DFT results

rubidium trimolybdate (space group No. 15) / r2SCAN / formation energy from the elements: -2.21 eV/atom
CsAgAmTe3 (space group Cmcm) / r²SCAN+rVV10 / formation energy from the elements: -0.98 eV/atom
MnNi5 (space group No. 123) / r2SCAN / formation energy from the elements: -0.06 eV/atom
Sn5S2Se2Te (space group No. 160) / PBEsol / formation energy from the elements: -0.42 eV/atom
MgFePt2 (space group P4/mmm) / r2SCAN / formation energy from the elements: -0.60 eV/atom
K2BaCeSe4 (space group No. 10) / r²SCAN+rVV10 / formation energy from the elements: -1.87 eV/atom
Y(HCO2)3 (space group R3m) / r2SCAN / formation energy from the elements: -1.54 eV/atom
Sc2CdGa (space group No. 225) / r2SCAN / formation energy from the elements: -0.48 eV/atom